When BaYCo2O5 (P4/mmm, No. 123) is calculated with r2SCAN+U+rVV10, the net magnetic moment is 0.00 μB per formula unit. We ran r2SCAN+U+rVV10 on Mn(BF4)F2 (P21, No. 4) (remark: the magnetic order is undecided) and found that its net magnetic moment is 4.0 μB per formula unit.